| crystal | space group | case | theory | result |
|---|---|---|---|---|
| Fe6Ge2Si | P-62m, no. 189 | - | r²SCAN | ε1 at 633 nm -4.9; imaginary permittivity ε″ at 633 nm 27 |
| intermetallic Cu3AuZn2 | C2/c, no. 15 | - | r²SCAN | hyperbolic window width 0.00 eV; interband ε2 averaged over 800–2500 nm 26 |
| yttrium palladium arsenide (YPdAs) | Pnma, no. 62 | - | HSE06+SOC | a-axis Seebeck coefficient αa (undoped, T = 300 K) -10 μV K⁻¹; a-axis Seebeck coefficient αa (undoped, T = 600 K) -48 μV K⁻¹; a-axis Seebeck coefficient αa (undoped, T = 900 K) -57 μV K⁻¹; Seebeck coefficient Sb of the undoped material at 300 K 19 μV K⁻¹; Seebeck coefficient Sb of the undoped material at 600 K 16 μV K⁻¹; Seebeck coefficient Sb of the undoped material at 900 K 12 μV K⁻¹ |
| copper gallium aluminum selenide (Cu2GaAlSe4) | I-4, no. 82 | (102) slab | r2SCAN+rVV10 | surface energy γ 0.65 J/m² |
| lanthanum yttrium antimonide (LaYSb) | P4/nmm, no. 129 | - | r2SCAN+rVV10 | cell volume per atom 31.1 Å³/atom |
| Ti3Cu4Si4 | Immm | - | HSE06 | calculated energy band gap 0.00 eV |
| Sr2RhZn | Amm2 | - | GGA-PBEsol | cell volume per atom 27.1 Å³/atom |
| CaInGa | C2/m | - | r²SCAN | bulk resistivity times mean free path along the axis where the product is largest 34.2 ×10⁻¹⁶ Ω m² |